Simulation summary

Mo-Pd-Pt compound MoPd6Pt2 (space group No. 12) / r2SCAN / mean net atomic charge of Mo from Bader analysis: 1.24 e / mean net atomic charge of Pd from Bader analysis: -0.07 e / mean net atomic charge of Pt from Bader analysis: -0.40 e
BiAlPAs (space group No. 25) / LDA (remark: doubtful: it includes the strain energy of another functional's geometry) / formation enthalpy: 0.0 eV/atom
eta-Ti4Zn2N / r2SCAN / magnitude of the N quadrupole coupling constant: 0.050 MHz / highest N NQR frequency: 0.037 MHz
cesium chromium telluride (CsCr3Te5) (space group No. 12) / r2SCAN+rVV10 / closest Cr–Te contact distance: 2.70 Å / closest Cs–Te contact distance: 3.75 Å
Ni3PdSi4 (space group Pmm2) / r2SCAN (remark: metallic, and in good metals electrons carry most of the heat) / K/μ: 2.55 / longitudinal elastic wave velocity (vl): 6.34 km/s / shear sound velocity: 3.22 km/s / Debye-averaged speed of sound: 3.61 km/s / ΘD: 468 K / κL,min: 1.4 W/m·K
MgZnCd2Te4 (space group Cm), -3% biaxial strain in the (010) plane / PBEsol / lowest q = 0 optical phonon frequency ν_opt (minus sign if imaginary): 26.87 1/cm
Mg6PdZn (space group I4/mmm) / r2SCAN / formation enthalpy: -0.2 eV/atom
potassium gadolinium neptunium oxide (K4GdNp3O12) (space group No. 12) / r2SCAN+U / mean net atomic charge of K from Bader analysis: 0.86 e / mean net atomic charge of Gd from Bader analysis: 2.19 e / mean net atomic charge of Np from Bader analysis: 2.79 e / mean net atomic charge of O from Bader analysis: -1.17 e
VCrCo6 (space group P-6m2) / r2SCAN / elastic constant C11: 363 GPa / elastic constant C12: 135 GPa / elastic constant C13: 69.6 GPa / elastic constant C33: 359 GPa / elastic constant C44: 108 GPa
silver zinc fluoride (AgZnF3) (space group No. 221), negative charge carriers (e⁻) / HSE06 + spin-orbit coupling / S at carrier concentration 1e+18 cm⁻³ and T = 600 K: -482 μV K⁻¹ / S at carrier concentration 1e+19 cm⁻³ and T = 600 K: -287 μV K⁻¹ / S at carrier concentration 1e+20 cm⁻³ and T = 600 K: -115 μV K⁻¹
calcium copper silicide (Ca3Cu3Si) (space group No. 12) / r2SCAN / calcium 3d density of states at the Fermi energy per eV per calcium atom: 0.42 / copper 3d density of states at the Fermi energy per eV per copper atom: 0.078 / silicon 3p density of states at the Fermi energy per eV per silicon atom: 0.50
Sc-Pd compound ScPd2 (space group No. 12) / r2SCAN (remark: metallic, and in good metals electrons carry most of the heat) / K/μ: 2.76 / longitudinal elastic wave velocity (vl): 4.92 km/s / shear sound velocity: 2.43 km/s / Debye-averaged speed of sound: 2.73 km/s / ΘD: 320 K / κL,min: 0.84 W/m·K